compound & case & theory & remark & binding energy (positive if they attract) (Sc_Hf(-1) + Sr_Hf(+1) → Sc_Hf–Sr_Hf(0)) [eV] \\
\hline
monoclinic hafnium oxide & defect pair of a Sc dopant on a Hf site and a Sr dopant on a Hf site & HSE06 & the host may rearrange around Sc_Hf–Sr_Hf(0); the host may rearrange around Sr_Hf(+1) & 0.95 \\